Calculations on the (110) surface of Pd2Ni2Zn3 [R-3m] (10.5 Å film) with PBEsol+DMFT yield a Sommerfeld coefficient γ of 10.766 mJ/(mol K²).
With PBEsol+DMFT, we obtain for the (10-11) surface of Ti2PdCu2Zn2 [R-3m] (3.6 Å film) a Sommerfeld coefficient γ of 36.785 mJ/(mol K²).
Calculations on FeLa₃Mg [Pm3̄m] with PBEsol+DMFT yield a Sommerfeld coefficient γ of 14.360 mJ/(mol K²).
With PBEsol+DMFT, we obtain for Ru₂SrO₆ [P3̄1m] a Sommerfeld coefficient γ of 9.765 mJ/(mol K²).
With PBEsol+DMFT, we obtain for VMoW₂O₈ [Cmm2] a Sommerfeld coefficient γ of 29.82 mJ/(mol K²).
Calculations on Al₃NiNb₂ [R3̄m] with PBEsol+DMFT yield a Sommerfeld coefficient γ of 9.264 mJ/(mol K²).
Calculations on a (100)-oriented NbSr₂O₄ surface [I4/mmm] (4.0 Å film) with PBEsol+DMFT yield a Sommerfeld coefficient γ of 9.842 mJ/(mol K²).
With PBEsol+DMFT, we obtain for Nb3Cu5 [P4/mmm] a Sommerfeld coefficient γ of 16.992 mJ/(mol K²).
With PBEsol+DMFT, we obtain for NiMn₃ [P4̄m2] a Sommerfeld coefficient γ of 27.220 mJ/(mol K²).
Calculations on FeMo₃Ta₂ [R3̄m] with PBEsol+DMFT yield a Sommerfeld coefficient γ of 32.580 mJ/(mol K²).
Calculations on NiB [Cmcm] with PBEsol+DMFT yield a Sommerfeld coefficient γ of 1.438 mJ/(mol K²).
With PBEsol+DMFT, we obtain for NiSrBaSbO₆ [F4̄3m] a Sommerfeld coefficient γ of 10.42 mJ/(mol K²).
With PBEsol+DMFT, we obtain for ScCo3B2 [P6/mmm] a Sommerfeld coefficient γ of 8.694 mJ/(mol K²).
Experiment gives MoB2 (phase not stated) a Sommerfeld coefficient of 3.39 mJ/(mol K²). Calculations on α-molybdenum diboride (MoB2) with PBEsol+DMFT yield a Sommerfeld coefficient γ of 4.095 mJ/(mol K²).
With PBEsol+DMFT, we obtain for AgCo₃Ir₂ [P3m1] a Sommerfeld coefficient γ of 59.142 mJ/(mol K²).
With PBEsol+DMFT, we obtain for RhCo₇ [I4/mmm] a Sommerfeld coefficient γ of 380.40 mJ/(mol K²).
With PBEsol+DMFT, we obtain for TiHfC [Fmmm] a Sommerfeld coefficient γ of 3.699 mJ/(mol K²).
With PBEsol+DMFT, we obtain for TiMoPt2Al4 [Pmmm] a Sommerfeld coefficient γ of 17.928 mJ/(mol K²).
Calculations on LuRuZn2 [I4/mmm] with PBEsol+DMFT yield a Sommerfeld coefficient γ of 3.748 mJ/(mol K²).
With PBEsol+DMFT, we obtain for Al₂GaFe₃ [P4/mmm] a Sommerfeld coefficient γ of 36.654 mJ/(mol K²).
With PBEsol+DMFT, we obtain for W3VN4 [Fmm2] a Sommerfeld coefficient γ of 11.544 mJ/(mol K²).
With PBEsol+DMFT, we obtain for WRe₂V₃P₆ [P3̄1m] a Sommerfeld coefficient γ of 15.54 mJ/(mol K²).
With PBEsol+DMFT, we obtain for TiAgZnIn [Cmm2] a Sommerfeld coefficient γ of 7.872 mJ/(mol K²).
With PBEsol+DMFT, we obtain for AlTaMoC [P6̄m2] a Sommerfeld coefficient γ of 3.856 mJ/(mol K²).